Task: estimate the DFT-r2SCAN result for Hg2BrCl in Pnma, #62.
Answer: unit-cell volume (16 atoms) 480.5 Å³

Task: estimate the DFT-PBEsol result for In4HgAs4Te in R3m, #160.
Answer: unit-cell volume (hexagonal axes) 883.0 Å³ and number of atoms in the cell 30

Task: estimate the DFT-PBEsol result for Ni4W in R-3m, #166.
Answer: unit-cell volume (hexagonal axes, Z = 3) 176.3 Å³ and volume per atom 11.76 Å³

Q: What does r²SCAN-L give for Pb2KCl5 in P2_1/c, #14 (remark: it relaxed far from the starting structure)?
A: The unit-cell volume is 883.5 Å³ and the number of atoms in the cell is 32.

Task: estimate the r²SCAN+rVV10 result for Eu2Rb2OTe2 in I4/mmm, #139.
Answer: unit-cell volume (14 atoms) 453.7 Å³

Task: estimate the DFT-r2SCAN result for In5Ga2BN8 in P3m1.
Answer: unit-cell volume (Z = 1) 214.9 Å³

Q: What does r²SCAN+U give for WCr2MnO8 in Cmmm, #65?
A: The unit-cell volume is 242.9 Å³, the number of atoms in the cell is 24 and the volume per atom is 10.12 Å³.

Task: estimate the PET-OMat-S+D3(BJ) (machine-learned potential) result for BeSnMg2Se4 in C2/m, #12.
Answer: unit-cell volume 324.2 Å³ and number of atoms in the cell 16

Q: What does r²SCAN+rVV10 give for ScGdS2I2 in Pmm2, #25?
A: The unit-cell volume (Z = 1) is 193.6 Å³.

Task: estimate the DFT-PBEsol result for KIF4 in I4/mcm.
Answer: unit-cell volume (24 atoms) 457.9 Å³

Q: What does DFT-r2SCAN give for TiVRe2 in Fm-3m?
A: The unit-cell volume (Z = 4) is 229.1 Å³.

Q: What does r²SCAN+rVV10 give for P2Se3 in P21/c?
A: The unit-cell volume (20 atoms) is 505.4 Å³.

Task: estimate the MACE-MPA-0 (machine-learned potential) result for In5Cu2Sr in C2/m, #12.
Answer: unit-cell volume (16 atoms) 379.0 Å³

Q: What does vdW-DF3-opt2 give for cubic InN?
A: The unit-cell volume is 126.9 Å³ and the number of formula units Z is 4.

Task: estimate the PET-OMAD-S (machine-learned potential) result for Mo3VNb in Cmcm, #63.
Answer: unit-cell volume (20 atoms) 304.1 Å³ and volume per atom 15.20 Å³

Task: estimate the rev-vdW-DF2 result for Sn2Hf2SSe7 in P3m1, #156.
Answer: unit-cell volume 304.0 Å³, number of atoms in the cell 12 and volume per atom 25.34 Å³

Task: estimate the DFT-HSE06 result for GaVO4 in F-43m.
Answer: unit-cell volume 528.7 Å³ and number of formula units Z 4

Task: estimate the DFT-r2SCAN result for In6NP3Sb2 in P3m1, #156.
Answer: unit-cell volume 322.0 Å³, number of formula units Z 1 and volume per atom 26.83 Å³

Q: What does DFT-HSE06 give for CuPN2 in I-42d, #122?
A: The unit-cell volume (Z = 4) is 153.6 Å³.

Q: What does DFT-r2SCAN give for Sc2O2S in P-3m1, #164?
A: The unit-cell volume is 67.58 Å³ and the number of formula units Z is 1.

Q: What does PET-OMat-S (machine-learned potential) give for InSc2BSb4 in P-4m2?
A: The unit-cell volume (Z = 1) is 246.4 Å³ and the volume per atom is 30.80 Å³.

Q: What does DFT-r2SCAN give for BaAlO(BO3) in Cccm?
A: The unit-cell volume (Z = 8) is 883.1 Å³ and the volume per atom is 15.77 Å³.

Task: estimate the DFT (LDA) result for B3GaAs4 in P3m1, #156.
Answer: unit-cell volume 122.3 Å³ and number of atoms in the cell 8

Task: estimate the MS2 result for ZnCuMgAu in F-43m, #216.
Answer: unit-cell volume (16 atoms) 237.1 Å³